We ran r²SCAN+rVV10 on monoclinic SbAsS3 in P21/c and found that its unit-cell volume is 501.6 Å³ and its number of atoms in the cell is 20.